Computed values

compound & space group & theory & theoretical E$_{g}$^SOC [eV] \\
\hline
HfZr2CoRh2Al3 & Amm2 & r2SCAN meta-GGA & 0.00 \\